[HSE06] rhombohedral lanthanum ferrite [No. 167], 90° spin spiral: net moment = 0.00 μB/atom; vs lab value: LaFeO3 (orthorhombic perovskite, Pnma): saturation moment per atom = 0.0088 μB (single crystal, in a saturating field, weak ferromagnetic moment of canted antiferromagnet)